crystal, symmetry, functional, remark, result
η-Mn3N2, I4/mmm, r2SCAN+U, -, crystallographic density Dx 5.61 g/cm³; formation energy ΔEcp relative to the most competing phases -71 meV atom⁻¹; electronic density of states at the Fermi level N(EF) 0.15 per eV per atom
Ca₂HgGe, #225, DFT-r2SCAN, -, crystallographic density Dx 5.82 g/cm³; formation energy ΔEcp relative to the most competing phases 9 meV atom⁻¹; E_coh per atom 2.80 eV per atom
Ag3ZnIn, P-1, DFT-r2SCAN, -, crystallographic density Dx 9.45 g/cm³; formation energy ΔEcp relative to the most competing phases 36 meV atom⁻¹; E_coh per atom 2.51 eV per atom; electronic density of states at the Fermi level N(EF) 0.23 per eV per atom
MgGa₆Sn₂, #12, DFT-r2SCAN, -, crystallographic density Dx 6.15 g/cm³
"amorphous Si–Ge–Sr–O (18.2 at.% Si, 11.6 at.% Ge, 5.3 at.% Sr and 64.9 at.% O)", -, r2SCAN+rVV10, a learned potential made the glass, dens. 3.179 g/cm³; modulus of elasticity in tension 59.546 GPa; mean number of nearest neighbours around a cation 4.476; bond length averaged over all bonds 1.890 Å; E_form -2.600 eV per atom
Mn₂Fe(CN)₆, #162, DFT-r2SCAN, -, crystallographic density Dx 2.68 g/cm³; formation energy ΔEcp relative to the most competing phases 191 meV atom⁻¹; E_coh per atom 5.70 eV per atom
ScTi₂N₃, #71, DFT-r2SCAN, -, crystallographic density Dx 5.02 g/cm³; formation energy ΔEcp relative to the most competing phases 19 meV atom⁻¹; electronic density of states at the Fermi level N(EF) 0.34 per eV per atom
Bi6TeO12, R-3, r2SCAN+rVV10, -, crystallographic density Dx 8.97 g/cm³; formation energy ΔEcp relative to the most competing phases 17 meV atom⁻¹; E_coh per atom 4.05 eV per atom
As9F, R3, r2SCAN+rVV10, -, crystallographic density Dx 3.71 g/cm³; formation energy ΔEcp relative to the most competing phases 77 meV atom⁻¹; E_coh per atom 3.07 eV per atom
Pb₇CuZr₈O₂₄, #1, B3LYP, -, crystallographic density Dx 7.23 g/cm³; formation energy ΔEcp relative to the most competing phases 59 meV atom⁻¹
"amorphous Y–Zr–Hf–O (17.8 at.% Y, 10.9 at.% Zr, 7.6 at.% Hf and 63.7 at.% O)", -, r2SCAN+rVV10, a learned potential made the glass, mass density ρm 6.15 g/cm³
SrRh₂O₄, #62, DFT-r2SCAN, -, crystallographic density Dx 7.38 g/cm³; formation energy ΔEcp relative to the most competing phases -36 meV atom⁻¹; E_coh per atom 5.04 eV per atom